Computed values

Within DFT (r2SCAN), Sc6CoAl3 (P21/m) is found to have a closest Sc–Co contact distance of 2.66 Å and a closest Sc–Al contact distance of 2.85 Å.
tetragonal Mg2Co (I4/mcm, no. 140) was studied in DFT (r2SCAN), where its bare plasma frequency ωpl equals 4.79 eV, its Fermi velocity vF (rms) equals 5.96 ×10⁵ m/s, its figure of merit ρ0λ equals 16.8 ×10⁻¹⁶ Ω m², its min. plasma freq. equals 4.73 eV, its maximum Drude plasma frequency equals 4.92 eV and its resistivity–mean free path product along the best axis equals 14.7 ×10⁻¹⁶ Ω m².
Within DFT (r2SCAN), VMn4Co10Ga5 (R-3m) is found to have a closest Mn–Co contact distance of 2.41 Å, a closest V–Co contact distance of 2.41 Å and a closest Co–Ga contact distance of 2.44 Å.
Within r²SCAN with HSE06 band edges, a titanium atom occupying an aluminum lattice site in alpha-CaAlF5 is found to have an emission linewidth at 300 K for hole capture by the 0 charge state of 0.87 eV.
rock-salt EuSe was studied in r²SCAN+rVV10, where its C11 equals 132 GPa, its C12 equals 8.3 GPa and its C44 equals 24.3 GPa. In experiments on EuSe (Fm-3m), the C11 is 116 GPa (cubic, 77 K), the C12 is 12 GPa (cubic, 77 K) and the C44 is 22.8 GPa (cubic, 77 K).
tetragonal Ca2Pt4Ge3Si (P-4m2, no. 115) was studied in DFT (r2SCAN), where its DOS at EF with SOC equals 0.42 per eV per atom.
Within r²SCAN+rVV10, NaCl-type GdBi is found to have a logarithmic volume derivative of the magnetic moment of 0.03 and a hydrostatic bulk modulus of 58.2 GPa.
Within r²SCAN+rVV10, a-S-Ge (49 at.% Ge, balance S) (remark: a learned potential made the glass; its conductivities tend to be high) is found to have a minimum thermal conductivity κ_min at 300 K from the Cahill model of 0.50 W/m·K, a high-temperature limit of the Cahill-Pohl minimum thermal conductivity of 0.52 W/m·K, a speed of sound (longitudinal) of 3.54 km/s and a shear sound velocity of 2.03 km/s.
Within hybrid DFT (HSE06), rhombohedral NaLiMn2Br6 (R3, no. 146) is found to have a largest absolute integrated magnetization in any Mn atomic sphere of 4.55 μB.
Within MACE-MPA-0 (machine-learned potential), rhombohedral TaMo6 (R-3m, no. 166) is found to have a lowest ω_opt(Γ) (< 0 if imaginary) of 147.2 1/cm.
Within r²SCAN+U, monoclinic LiV2O3 (C2/m, no. 12) is found to have a formation energy per atom of -2.38 eV atom⁻¹.
An oxygen atom occupying a nitrogen lattice site next to an interstitial hydrogen atom in alpha-GaN was studied in hybrid DFT (HSE06) (remark: shallow levels aren't counted), where its maximum stable defect charge q equals 2 e and its lowest charge at which the defect is stable equals 0 e.
Pb2SnSe3 (Immm) was studied in r²SCAN+rVV10, where its Vzz(Pb) equals -0.34 ×10²¹ V/m², its asymmetry parameter of the electric field gradient at Pb equals 0.09, its Vzz(Sn) equals 0.24 ×10²¹ V/m² and its asymmetry parameter of the electric field gradient at Sn equals 0.20.
Within DFT (r2SCAN), tetragonal ThRu2Ge2 (I4/mmm, no. 139) is found to have a G-modulus of 78.3 GPa, a Young's modulus of 203 GPa, a Poisson ratio (ν) of 0.29, a theoretical density of 10.6 g/cm^3, a hydrostatic bulk modulus of 163 GPa and a universal anisotropy index (5G_V/GR + KV/KR − 6) of 0.24.
hexagonal Pd2Pb3 (P6_3/mmc, no. 194) was studied in DFT (r2SCAN), where its elastic stiffness c33 equals 109.7 GPa, its elastic stiffness c44 equals 28.95 GPa, its Poisson's ratio νH in the Hill approximation equals 0.375, its polycrystalline P-wave velocity equals 3.040 km/s, its vt (polycrystal) equals 1.361 km/s and its elastic-constant Debye temperature TD equals 158.3 K.
Within r²SCAN+rVV10, CsAuO (I4/mmm) is found to have a vibrational Helmholtz free energy at 50 K of 34 meV atom⁻¹, a vibrational Helmholtz free energy at 100 K of 26 meV atom⁻¹, a vibrational Helmholtz free energy at 200 K of -1 meV atom⁻¹, a vibrational Helmholtz free energy at 298 K of -38 meV atom⁻¹, a vibrational Helmholtz free energy at 600 K of -192 meV atom⁻¹ and a vibrational Helmholtz free energy at 1000 K of -455 meV atom⁻¹.
Within DFT (r2SCAN), Ca2CrO4 (I4/mmm) is found to have a density of states within about 0.2 eV of the Fermi energy of 0.359 states/eV per atom, a spin polarization near EF of 100 % and a maximum site-projected spin moment of 1.942 μB.
orthorhombic Y3ScSi2 (Immm, no. 71) was studied in DFT (r2SCAN), where its cell volume per atom equals 24.2 Å³/atom.
Within DFT (r2SCAN), the (0001) surface of Cs3Ag (P-6m2) is found to have a surface energy per unit area of 0.06 J/m2.
tetragonal AuGa (I4/mcm, no. 140) was studied in DFT (r2SCAN), where its real relative permittivity (n² − k²) at 633 nm equals 7.4 and its dielectric loss factor ε″ at 633 nm wavelength equals 24.
amorphous Hf2Ta2O9 on 4H-SiC was studied in DFT (r2SCAN) (remark: a learned potential made the glass), where its insulator density equals 7.559 g/cm^3 and its ion-clamped dielectric constant of the insulator equals 3.904.
tetragonal Ho2SbO2 (I4/mmm, no. 139) was studied in DFT (r2SCAN), where its imaginary part of the dielectric constant due to interband transitions at 0.5 eV equals 1.6, its imaginary part of the dielectric constant due to interband transitions at 0.75 eV equals 0.44, its imaginary part of the dielectric constant due to interband transitions at 1 eV equals 0.18, its imaginary part of the dielectric constant due to interband transitions at 1.25 eV equals 0.08, its imaginary part of the dielectric constant due to interband transitions at 1.5 eV equals 0.07 and its imaginary part of the dielectric constant due to interband transitions at 2 eV equals 0.08.
Within r²SCAN+rVV10, 3R-NbS2 (R3m, no. 160) is found to have a density-of-states mass of conduction electrons of 3.9 m_e, an effective density of states in the conduction band at 300 K of 1.9e+20 per cm³, a splitting between the lowest CB and the next like-spin CB of 0.10 eV, a valence-band hole effective mass of 2.5 m_e, a mh* (DOS) of 2.5 m_e and a valence-band effective DOS at 300 K of 9.7e+19 per cm³.
Within DFT (r2SCAN), Ti2FeNi (P4/mmm) is found to have a mean net atomic charge of Ti from Bader analysis of 1.28 e, a mean net atomic charge of Fe from Bader analysis of -1.24 e and a mean net atomic charge of Ni from Bader analysis of -1.32 e.